First-principles data

- GaTa52Se27 in I4: r²SCAN+D4 cell volume V (Z = 2) 3963 Å³, volume per atom 24.77 Å³
- thallium gallium selenide in P-6m2: PBE+D3(BJ) unit cell volume (Z = 2) 220.9 Å³